PET-OMat-S (machine-learned potential) gives Co5 Mo1 (Cmmm, no. 65) a volume of the unit cell (12 atoms) of 135.8 Å³.